Simulation summary

C$_{15}$H$_{13}$Cl$_2$N$_3$O$_5$ (Cc)
functional: r²SCAN
r2SCAN gap without SOC: 2.54 eV

BaIr2Cu (R3m), (0001) surface, ending in Cu over Ir and, on the other side, ending in Ba over Ir
functional: r²SCAN
mean surface energy γ: 1.00 J/m²
half the trace of the mean surface stress tensor (tensile positive): 1.6 N/m

MgY$_2$Zn (P4/mmm)
functional: r²SCAN
magnetic moment: 0.11 Bohr magnetons per atom

Ba4SiGeO8 (Pmn21), at 4 GPa
functional: r²SCAN
min. optical phonon freq. at Γ (imag. as negative): 56.02 cm-1

AlHf$_4$P (P4/mcc)
functional: r²SCAN
density of electronic states at ε$_F$: 0.39 per eV per atom

BaMoO3 (P63/mmc), Bi substituting for Mo, 1 in 8
functional: r²SCAN
DOS near E$_F$ (about ±0.4 eV): 0.372 states/eV per atom

Zn3P2 (Ia-3)
functional: r2SCAN + spin-orbit coupling
conduction-band spin-splitting coefficient α: 0.00 eV Å

AlCa$_2$F$_7$ (Pnma)
functional: r²SCAN
energy above the ground-state hull: 1 meV atom⁻¹
cohesive energy: 5.48 eV/atom
density: 3.12 g/cm3

CdGeN2 (Pna21), Ge vacancy, in equilibrium with the phases into which the crystal would decompose
functional: r2SCAN with HSE06 band edges
energy of formation for net charge +2 with the electron chemical potential at the VBM: 2.52 eV
energy of formation for net charge 0 with the electron chemical potential at the VBM: 5.82 eV
energy of formation for net charge -1 with the electron chemical potential at the VBM: 8.75 eV

NiPd2I6 (C2/m)
functional: r2SCAN+U+rVV10
minimum palladium–iodine bond distance d$_{min}$: 2.63 Å
minimum nickel–iodine bond distance d$_{min}$: 2.69 Å

a-Ge$_{25}$Sb$_9$Te$_{66}$
functional: r2SCAN+D3
remark: a learned potential made the glass
energy of formation (E$_{form}$): 0.040 eV/atom

antiperovskite BiCa$_3$N, electrons in the conduction band
functional: r2SCAN + spin-orbit coupling
remark: The undoped crystal's own electrons and holes change the coefficient by 10 μV/K or more up to 10¹⁸ per cm³ at 600 K and up to 10¹⁹ at 900 K, and the second set's often at heavier doping and lower temperature too. Those values, of which some even have their sign reversed, hang on the gap, and on giving electrons and holes the same relaxation time. r2SCAN usually makes a gap too narrow. HSE06 gives these bands a gap of 0.63 eV
thermoelectric power (TEP) at 300 K with doping of 1e+18 per cubic centimetre: -396 μV K⁻¹
thermoelectric power (TEP) at 300 K with doping of 1e+19 per cubic centimetre: -209 μV K⁻¹
thermoelectric power (TEP) at 300 K with doping of 1e+20 per cubic centimetre: -74 μV K⁻¹
thermoelectric power (TEP) at 300 K with doping of 1e+21 per cubic centimetre: -23 μV K⁻¹

HfO$_4$Zr (Pc), Mg–Y complex ($\mathrm{Mg_{Hf}}$–$\mathrm{Y_{Hf}}$), compositionally ordered alloy
functional: HSE
remark: Mg_Hf–Y_Hf(-3) can rearrange into a lower defect; Mg_Hf–Y_Hf can rearrange into a lower defect
transition level ε(−/3−) measured from the VBM: 1.63 eV
transition level ε(−/3−) measured down from the CBM: 3.95 eV

Ba$_3$FeO$_9$Sb$_2$ (C2/m)
functional: r2SCAN+U
electric field gradient (EFG) V$_{zz}$ at iron nuclei: 16.2 ×10²¹ V/m²
quadrupole asymmetry parameter for iron: 0.08
electric field gradient (EFG) V$_{zz}$ at antimony nuclei: 4.67 ×10²¹ V/m²
quadrupole asymmetry parameter for antimony: 0.52
modulus of the antimony nuclear quadrupole coupling e²Qq/h: 61.3 MHz
highest ν$_{NQR}$(Sb): 17.6 MHz

Cs2Mg(H2P2O7)2·2H2O (P-1)
functional: HSE
calculated E$_g$: 7.30 eV

CuAg8Ga2 (C2/m)
functional: r²SCAN
volume-normalised absorption cross-section of a small spherical particle in water over 400–700 nm: 20 μm²/μm³
volume-normalised absorption cross-section of a small spherical particle in water over 700–1350 nm: 2.1 μm²/μm³

Cr$_3$N$_2$ (R$\bar{3}$m), ε_[1$\bar{1}$00] = -2.4%, uniaxial
functional: MACE-MPA-0 (machine-learned potential)
min. optical phonon freq. at Γ (imag. as negative): 140.2 cm-1

Ba$_2$O$_6$SrTe (C2/m), 300 K
functional: r²SCAN
lattice heat conductivity: 1.0 W/(m·K)
phonon thermal conductivity of the isotopically pure crystal: 1.0 W/(m·K)
lattice thermal conductivity κ$_L$ for 100 nm grains: 0.97 W/(m·K)
phonon thermal diffusivity: 0.47 mm²/s
volumetric heat capacity at constant volume: 2.12 MJ/(m³ K)
heat-capacity-weighted anharmonic linewidth (% of frequency): 6.3

Pb8O5(PO4)2 (C2/m)
functional: r2SCAN+rVV10
monolayer IP: 6.02 eV
monolayer electron affinity: 2.87 eV
overall nucleus-to-nucleus thickness of the 2D sheet: 13.74 Å
d$_{interlayer}$ (bulk): 14.16 Å
closest interlayer contact distance: 2.76 Å

AlFeO$_5$Ti (Cmc2$_1$), u: 12.0, double counting: following, bands: pbesol, kelvin: 600
functional: PBEsol+DMFT at 600 K with U = 12 eV
magnetic-ion contribution to the states at the poorer edge of the DMFT gap (0 if there is no gap or a wide band sets it): 0.00 %

Ag$_2$Se$_3$Si (Cc)
functional: r2SCAN+rVV10 shifted to the HSE06 gap
refractive index at 589 nm for light polarized at 9° to a: 2.87
refractive index at 589 nm nearly normal to the ab plane: 3.11
index of refraction for b-polarized light (589 nm): 3.13

MnPd$_4$Ti (C2/m)
functional: r²SCAN
mean Bader atomic volume of titanium: 9.5 Å³
mean Bader atomic volume of manganese: 11.2 Å³
mean Bader atomic volume of palladium: 17.2 Å³

KO$_8$V$_4$ (C2/m)
functional: HSE
calculated minimum direct energy gap: 1.51 eV

olivine-type Mg$_2$Se$_4$Si
functional: r²SCAN
44 component of the elastic stiffness tensor in Voigt notation: 25.7 GPa
55 component of the elastic stiffness tensor in Voigt notation: 23.5 GPa
66 component of the elastic stiffness tensor in Voigt notation: 24.0 GPa